First-principles data

hybrid DFT (HSE06) gives KLi$_2$NpBr$_6$ in R3, #146 a calculated least direct gap of 3.84 eV.
GW (G0W0@r²SCAN) gives SnO in Cmce a calculated least direct gap of 2.74 eV, a quasiparticle weight at valence top of 0.76, a quasiparticle weight at conduction bottom of 0.80, a calculated band gap with spin-orbit coupling of 2.33 eV and a calculated least direct gap with spin-orbit coupling of 2.72 eV. In the lab, SnO (P4/nmm) shows a smallest direct gap of 2.27 eV and a band gap of 0.7 eV (indirect, approximate).